Task: estimate the SevenNet-l3i5+D3(BJ) (machine-learned potential) result for Mg₂CdHgTe₄ [P3m1, No. 156] ((0001) plane strained biaxially by +1%).
Answer: lowest ω_opt(Γ) (< 0 if imaginary) 18.47 1/cm

Task: estimate the PET-OMAD-S+D3(BJ) (machine-learned potential) result for AgAuCl4 [C2/c] (+1% biaxial strain in the (001) plane).
Answer: lowest ω_opt(Γ) (< 0 if imaginary) 29.97 1/cm

Q: What does HSE06+D3 give for AsSeCl [P3m1, No. 156] (at 2 GPa)?
A: The lowest ω_opt(Γ) (< 0 if imaginary) is 102.3 1/cm.

Task: estimate the PBEsol result for Mg₂ZnO₃ [P3̄m1, No. 164].
Answer: lowest ω_opt(Γ) (< 0 if imaginary) 142.7 1/cm, in-plane (⊥ c) lattice thermal conductivity at 300 K 13.10 W/m-K and average lattice thermal conductivity of the isotopically pure crystal at 300 K 11.93 W/m-K

Q: What does PBEsol give for V5Pt [Cmmm] (on the lattice of Ta5Pt)?
A: The lowest ω_opt(Γ) (< 0 if imaginary) is 10.18 1/cm.

Task: estimate the r2SCAN result for NiAsS [Pmn2₁, No. 31].
Answer: lowest ω_opt(Γ) (< 0 if imaginary) 127.9 1/cm

Q: What does MACE-MPA-0 (machine-learned potential) give for K₂NbRuO₆ [P4/mmm, No. 123]?
A: The lowest ω_opt(Γ) (< 0 if imaginary) is 19.28 1/cm.

Task: estimate the PET-OMAD-S (machine-learned potential) result for Ti₃Mo₃Si₄ [Amm2, No. 38].
Answer: lowest ω_opt(Γ) (< 0 if imaginary) 121.7 1/cm

Task: estimate the r2SCAN result for Ta₂WCu [Fm3̄m, No. 225].
Answer: lowest ω_opt(Γ) (< 0 if imaginary) 135.5 1/cm

Task: estimate the r2SCAN result for TaNbMo₆ [P4/mmm, No. 123] ((100) plane strained biaxially by +1%).
Answer: lowest ω_opt(Γ) (< 0 if imaginary) 125.6 1/cm

Task: estimate the MACE-MPA-0 (machine-learned potential) result for Ni₅Al [Cmmm, No. 65] (uniaxial [001] strain of -4.5%).
Answer: lowest ω_opt(Γ) (< 0 if imaginary) 149.1 1/cm

Task: estimate the MACE-MPA-0 (machine-learned potential) result for RbNa₂AgO₂ [I4/mmm, No. 139].
Answer: lowest ω_opt(Γ) (< 0 if imaginary) 62.05 1/cm

Task: estimate the HSE06+D3(BJ) result for Ta₄Se₃S₅ [P3m1, No. 156].
Answer: lowest ω_opt(Γ) (< 0 if imaginary) 103.7 1/cm

Task: estimate the r2SCAN result for Al5As3Sb2 [Imm2] (+1% biaxial strain in the (001) plane).
Answer: lowest ω_opt(Γ) (< 0 if imaginary) 64.32 1/cm, average lattice thermal conductivity at 300 K 36.56 W/m-K and average lattice thermal conductivity of the isotopically pure crystal at 300 K 37.26 W/m-K

Task: estimate the PBEsol result for Cr₂In [I4/mmm, No. 139].
Answer: lowest ω_opt(Γ) (< 0 if imaginary) 164.5 1/cm

Task: estimate the PBEsol result for Li₂H₄O₂BrI [Pmm2, No. 25] (uniaxial [001] strain of -0.5%).
Answer: lowest ω_opt(Γ) (< 0 if imaginary) 44.12 1/cm, one-third of the trace of the high-frequency dielectric tensor 3.289 and polarization-averaged long-wavelength refractive index 1.814

Q: What does SevenNet-0+D3(BJ) (machine-learned potential) give for KNa₂SbO₄ [I4̄2m, No. 121]?
A: The lowest ω_opt(Γ) (< 0 if imaginary) is 108.7 1/cm.

Q: What does LDA give for GaSnSb [P3̄m1, No. 164]?
A: The lowest ω_opt(Γ) (< 0 if imaginary) is 32.96 1/cm.

Q: What does r2SCAN give for Mg₂Cd₃ZnO₆ [C2, No. 5]?
A: The lowest ω_opt(Γ) (< 0 if imaginary) is 52.30 1/cm.

Q: What does PBEsol give for MgBe₅S₂Te₄ [P3m1, No. 156] (uniaxial [0001] strain of +3%)?
A: The lowest ω_opt(Γ) (< 0 if imaginary) is 31.11 1/cm.

Task: estimate the PET-MAD-S 1.6+D3(BJ) (machine-learned potential) result for SnO₂ [Ibam, No. 72] (at 6 GPa).
Answer: lowest ω_opt(Γ) (< 0 if imaginary) 96.95 1/cm

Q: What does rVV10 give for TiAs₂S₆ [R3, No. 146] ((0001) plane strained biaxially by -0.75%)?
A: The lowest ω_opt(Γ) (< 0 if imaginary) is 85.83 1/cm.

Task: estimate the r2SCAN result for beta-PbO₂.
Answer: lowest ω_opt(Γ) (< 0 if imaginary) 45.54 1/cm

Q: What does PBEsol give for PtGaAgZn [P4mm, No. 99]?
A: The lowest ω_opt(Γ) (< 0 if imaginary) is 58.96 1/cm.

Q: What does rVV10 give for Cd₂Al₂Se₃Te₂ [P3̄m1, No. 164] (at the lattice parameters of Mg₂Al₂Se₃Te₂)?
A: The lowest ω_opt(Γ) (< 0 if imaginary) is 28.08 1/cm.

Q: What does LDA give for Sn3TeSe5 [R3] (+1.5% biaxial strain in the (0001) plane, other dimensions held)?
A: The lowest ω_opt(Γ) (< 0 if imaginary) is 56.54 1/cm.

Q: What does HSE06 give for Zr2Mo3Ir [R-3m] (+4.5% shear strain between [11-20] and [1-100])?
A: The lowest ω_opt(Γ) (< 0 if imaginary) is 112.4 1/cm.

Q: What does PBEsol give for Pd₂CuSn₄ [R3̄m, No. 166]?
A: The lowest ω_opt(Γ) (< 0 if imaginary) is 52.96 1/cm.

Q: What does HSE06 give for Cd₄S₃Te [Cm, No. 8] (uniaxial [100] strain of -0.5%)?
A: The lowest ω_opt(Γ) (< 0 if imaginary) is 34.42 1/cm.

Q: What does PET-OMAD-S (machine-learned potential) give for In4BSb2As3 [R3m]?
A: The lowest ω_opt(Γ) (< 0 if imaginary) is 27.37 1/cm.

Q: What does PBEsol give for K₂EuCdBiSb [I2₁2₁2₁, No. 24]?
A: The lowest ω_opt(Γ) (< 0 if imaginary) is 44.70 1/cm.

Task: estimate the HSE06 result for Mg₂NiPd [Fm3̄m, No. 225] (remark: doubtful: a missing or small moment may come from starting with too little spin, or none).
Answer: lowest ω_opt(Γ) (< 0 if imaginary) 125.2 1/cm